Computed values

| Formula | Symmetry | System | Functional | δIS (Sb, rel. to InSb) [mm/s] | Mössbauer quadrupole coupling of antimony [mm/s] | Electric field gradient Vzz at Sb [×10²¹ V/m²] | Sb-site field-gradient asymmetry parameter |
|---|---|---|---|---|---|---|---|
| Pd9Zn2Sb | #123 | Mössbauer signal from 121Sb nuclei | r²SCAN | 0.28 | -0.53 | 1.21 | 0.00 |
| MnSb2F12 | #2 | Mössbauer signal from 121Sb nuclei | r2SCAN+rVV10 | 9.70 | -2.09 | 4.76 | 0.22 |
| Ca5Sb3 | P63/mcm | 121Sb Mössbauer spectrum | r2SCAN+rVV10 | 1.41 | 2.00 | 4.55 | 0.99 |
| RhPt7Bi2Sb2 | I4/mmm | 121Sb Mössbauer spectrum | r²SCAN | 0.32 | 8.07 | -18.4 | 0.00 |